Calculations on Li2TiTeO6 (space group Pnn2, No. 34) with DFT (r2SCAN) yield a volume of the unit cell of 208.4 Å³ and a number of atoms in the cell of 20. Calculations on TiCl2F (space group P42/mmc, No. 131) with r²SCAN+U yield a volume of the unit cell of 173.3 Å³ and a number of atoms in the cell of 8.